DFT results

Cu$_2$Hf$_2$Sn (P4/mbm) | r2SCAN | Hf 5d orbital occupancy per atom: 3.1 | DOS-weighted average of E − E$_F$ over occupied Hf 5d states: -2.41 eV | Cu 3d orbital occupancy per atom: 9.6 | DOS-weighted average of E − E$_F$ over occupied Cu 3d states: -3.87 eV | Sn 5s orbital occupancy per atom: 1.3 | DOS-weighted average of E − E$_F$ over occupied Sn 5s states: -8.59 eV
Rb3PaNp2Se6 (C2/m) | r²SCAN+rVV10 | Rb 4p orbital occupancy per atom: 6.0 | DOS-weighted average of E − E$_F$ over occupied Rb 4p states: -12.73 eV | Pa 6d orbital occupancy per atom: 2.3 | Pa 5f orbital occupancy per atom: 1.9 | DOS-weighted average of E − E$_F$ over occupied Pa 5f states: -1.17 eV | Np 6d orbital occupancy per atom: 2.0
LiScSi$_2$Sr$_2$ (Ibam) | r2SCAN | Sc 3d orbital occupancy per atom: 1.8 | DOS-weighted average of E − E$_{VBM}$ over occupied Sc 3d states: -1.38 eV | Si 3p orbital occupancy per atom: 4.1 | DOS-weighted average of E − E$_{VBM}$ over occupied Si 3p states: -1.34 eV
CaBO2(OH) (P21/c) | r2SCAN | H 1s orbital occupancy per atom: 0.4 | DOS-weighted average of E − E$_{VBM}$ over occupied H 1s states: -6.51 eV | B 2p orbital occupancy per atom: 1.1 | DOS-weighted average of E − E$_{VBM}$ over occupied B 2p states: -3.93 eV | O 2p orbital occupancy per atom: 5.1 | DOS-weighted average of E − E$_{VBM}$ over occupied O 2p states: -2.46 eV
LiNbSSe (P$\bar{3}$m1) | r2SCAN | Nb 4d orbital occupancy per atom: 4.2 | DOS-weighted average of E − E$_{VBM}$ over occupied Nb 4d states: -3.37 eV | Se 4p orbital occupancy per atom: 4.6 | DOS-weighted average of E − E$_{VBM}$ over occupied Se 4p states: -4.36 eV | S 3p orbital occupancy per atom: 4.7 | DOS-weighted average of E − E$_{VBM}$ over occupied S 3p states: -4.58 eV
FHoSe (Pnma) | r2SCAN | Ho 5d orbital occupancy per atom: 1.4 | DOS-weighted average of E − E$_{VBM}$ over occupied Ho 5d states: -3.60 eV | Se 4p orbital occupancy per atom: 4.7 | DOS-weighted average of E − E$_{VBM}$ over occupied Se 4p states: -1.80 eV | F 2p orbital occupancy per atom: 5.6 | DOS-weighted average of E − E$_{VBM}$ over occupied F 2p states: -5.86 eV
CrPd$_5$Sb (P4/mmm) | r2SCAN | Sb 5p orbital occupancy per atom: 3.2 | DOS-weighted average of E − E$_F$ over occupied Sb 5p states: -4.34 eV
As$_2$F$_{14}$H$_2$Pb (P$\bar{1}$) | r²SCAN+rVV10 | Pb 6s orbital occupancy per atom: 1.9 | DOS-weighted average of E − E$_{VBM}$ over occupied Pb 6s states: -3.36 eV | Pb 6p orbital occupancy per atom: 0.6 | DOS-weighted average of E − E$_{VBM}$ over occupied Pb 6p states: -3.33 eV | As 4s orbital occupancy per atom: 0.6 | DOS-weighted average of E − E$_{VBM}$ over occupied As 4s states: -8.92 eV
CuInO$_3$ (R3m) | r2SCAN | O 2p orbital occupancy per atom: 4.9 | DOS-weighted average of E − E$_F$ over occupied O 2p states: -3.83 eV
ordered Hf$_{0.5}$Zr$_{1.5}$Co (Fmm2) | r2SCAN | Hf 5d orbital occupancy per atom: 3.0 | DOS-weighted average of E − E$_F$ over occupied Hf 5d states: -1.82 eV | Zr 4d orbital occupancy per atom: 3.1 | DOS-weighted average of E − E$_F$ over occupied Zr 4d states: -1.79 eV | Co 3d orbital occupancy per atom: 7.8 | DOS-weighted average of E − E$_F$ over occupied Co 3d states: -2.15 eV
MgMn4O8 (R-3m) | r²SCAN+U | Mn 3d orbital occupancy per atom: 4.9 | DOS-weighted average of E − E$_{VBM}$ over occupied Mn 3d states: -4.96 eV | O 2p orbital occupancy per atom: 5.0 | DOS-weighted average of E − E$_{VBM}$ over occupied O 2p states: -4.66 eV
B$_4$Fe$_2$Ir$_2$RhY$_2$ (Fmmm) | r2SCAN | Y 4d orbital occupancy per atom: 2.0 | DOS-weighted average of E − E$_F$ over occupied Y 4d states: -2.95 eV | Fe 3d orbital occupancy per atom: 6.7 | DOS-weighted average of E − E$_F$ over occupied Fe 3d states: -2.75 eV | Rh 4d orbital occupancy per atom: 8.2 | DOS-weighted average of E − E$_F$ over occupied Rh 4d states: -3.39 eV
AlSiTm (Cmcm) | r2SCAN | Tm 5d orbital occupancy per atom: 2.3 | DOS-weighted average of E − E$_F$ over occupied Tm 5d states: -2.60 eV | Al 3p orbital occupancy per atom: 2.1 | DOS-weighted average of E − E$_F$ over occupied Al 3p states: -4.21 eV | Si 3p orbital occupancy per atom: 3.0 | DOS-weighted average of E − E$_F$ over occupied Si 3p states: -3.14 eV
La$_2$Mn$_2$O$_7$Ra (I4/mmm) | r²SCAN+U | La 5d orbital occupancy per atom: 1.2 | DOS-weighted average of E − E$_F$ over occupied La 5d states: -4.06 eV | La 4f orbital occupancy per atom: 0.2 | DOS-weighted average of E − E$_F$ over occupied La 4f states: -3.26 eV | Mn 3d orbital occupancy per atom: 5.0 | DOS-weighted average of E − E$_F$ over occupied Mn 3d states: -4.33 eV
Zr3Rh4Ge2Si2 (Immm) | r2SCAN | Ge 4p orbital occupancy per atom: 3.0 | DOS-weighted average of E − E$_F$ over occupied Ge 4p states: -3.41 eV | Si 3p orbital occupancy per atom: 2.8 | DOS-weighted average of E − E$_F$ over occupied Si 3p states: -4.11 eV
CaBe2Ge2-type GdIr$_2$Si$_2$ | r2SCAN | Gd 5d orbital occupancy per atom: 2.2 | DOS-weighted average of E − E$_F$ over occupied Gd 5d states: -3.05 eV | Gd 4f orbital occupancy per atom: 7.1 | DOS-weighted average of E − E$_F$ over occupied Gd 4f states: -5.06 eV | Ir 5d orbital occupancy per atom: 8.1 | DOS-weighted average of E − E$_F$ over occupied Ir 5d states: -3.46 eV